Formula	Space group	Case	Functional	Anti-site defect concentration at T = 1000 K (MLIP-trained CE) [%]	Energy of ordering from the cluster expansion of a machine-learned force field [meV per atom]
monoclinic Au3CuTi	Cm, No. 8	pair: Au Cu	PET-OMATPES, in a cluster expansion on structures that the potential relaxed and DFT didn't	75	11